C3Cr2V2 (#12) by DFT (r2SCAN) -> total spin moment 0.00 μB/formula unit
Sn3O2F2 (P-421c) by DFT (r2SCAN) -> total spin moment 0.00 μB/formula unit